PtAl4Ge (space group P4/mmm, No. 123) / PBEsol / unit-cell volume (6 atoms): 106.5 Å³
ScMg2Ir (space group Cmcm) / r²SCAN / conventional cell volume: 313.1 Å³ / number of atoms in the cell: 16
Pd3Zn4 (space group Immm, No. 71) / r²SCAN / unit-cell volume: 194.9 Å³ / number of formula units Z: 2
ordered Ga0.5Al0.5As0.5Sb0.5 (space group P3m1, No. 156) / LDA / conventional cell volume: 102.4 Å³ / number of atoms in the cell: 4 / volume per atom: 25.60 Å³
NbMoO4 (space group C2/m, No. 12) / r²SCAN+D4 / cell volume V: 272.2 Å³ / number of atoms in the cell: 24
Hg3ZnSe4 (space group Amm2) / PBEsol / volume of the unit cell: 436.2 Å³ / number of atoms in the cell: 16
CdHgZn2O4 (space group R3m, No. 160) / r²SCAN+D3(BJ)-ATM / unit cell volume (hexagonal axes): 335.4 Å³ / number of formula units Z: 3
tetragonal PbTiO3 (space group P4mm) / PBEsol / volume of the conventional unit cell: 62.93 Å³ / number of formula units Z: 1 / volume per atom: 12.59 Å³